Simulation summary

| formula | symmetry | theory | result | observed |
|---|---|---|---|---|
| Mo2C | Pbcn | DFT (r2SCAN) | average linear thermal expansion coefficient at 300 K 5.2 ppm/K; mean α_L (300–1000 K) 6.1 ppm/K; fully quasi-harmonic thermal expansion coefficient at 300 K 5.3 ppm/K; electronic thermal expansion coefficient α_el 0.1 ppm/K; mode-averaged Grüneisen parameter ⟨γ⟩ at T = 300 K 1.76; thermal pressure coefficient γ_V at 300 K 4.7 MPa/K | linear thermal expansion coefficient = 8 10⁻⁶/K (orthorhombic) |
| Ga2S2Te | I4_1md, No. 109 | r2SCAN+rVV10 | average linear thermal expansion coefficient at 300 K 8.9 ppm/K; mean α_L (300–1000 K) 9.6 ppm/K; fully quasi-harmonic thermal expansion coefficient at 300 K 9.2 ppm/K; mode-averaged Grüneisen parameter ⟨γ⟩ at T = 300 K 0.58; thermal pressure coefficient γ_V at 300 K 0.86 MPa/K; zero-point lattice expansion ΔV/V 0.43 % of volume | - |
| Fe2Si | P-3m1, No. 164 | DFT (r2SCAN) | average linear thermal expansion coefficient at 300 K 10.9 ppm/K; mean α_L (300–1000 K) 12.4 ppm/K; fully quasi-harmonic thermal expansion coefficient at 300 K 11.7 ppm/K; electronic thermal expansion coefficient α_el 0.3 ppm/K; mode-averaged Grüneisen parameter ⟨γ⟩ at T = 300 K 2.18; thermal pressure coefficient γ_V at 300 K 7.4 MPa/K | - |